Simulation summary

Q: What does r2SCAN meta-GGA give for a dilute As impurity in B33 TiNi (remark: it replaces Ni)?
A: The enthalpy of solution at saturation is 1.20 eV and the solute misfit volume is 5.0 Å³ per solute atom.

Q: What does r2SCAN meta-GGA give for a dilute Cr impurity in Al3TiN4 (Pm-3m, no. 221) (remark: it replaces Al)?
A: The enthalpy of solution at saturation is -1.08 eV, the solute misfit volume is 0.9 Å³ per solute atom and the impurity moment μ_imp is 1.8 μ_B.

Task: estimate the r2SCAN meta-GGA result for a dilute Si impurity in Heusler Rh2CuSn (remark: it replaces Sn).
Answer: enthalpy of solution at saturation 0.09 eV and solute misfit volume -8.2 Å³ per solute atom

Q: What does r2SCAN meta-GGA give for a dilute Si impurity in Ti7TaN8 (Fm-3m, no. 225) (remark: it replaces Ta)?
A: The enthalpy of solution at saturation is 1.84 eV and the solute misfit volume is -5.4 Å³ per solute atom.

Q: What does r2SCAN meta-GGA give for a dilute Cu solute in B20 MnSi (P213) (remark: it replaces Mn)?
A: The enthalpy of solution at saturation is 0.64 eV and the solute misfit volume is -1.5 Å³ per solute atom.

Task: estimate the r2SCAN meta-GGA result for a dilute Cu impurity in ordered Hf0.125Ti0.875N (Fm-3m, no. 225) (remark: it replaces Hf).
Answer: enthalpy of solution at saturation 2.05 eV and solute misfit volume -3.9 Å³ per solute atom

Task: estimate the r2SCAN meta-GGA result for a dilute Si impurity in CrB-type WB (remark: it replaces B).
Answer: enthalpy of solution at saturation 2.07 eV and solute misfit volume 7.6 Å³ per solute atom

Task: estimate the r2SCAN meta-GGA result for a dilute Al solute in NbPd2 (Immm) (remark: it replaces Pd).
Answer: enthalpy of solution at saturation 0.30 eV and solute misfit volume 0.8 Å³ per solute atom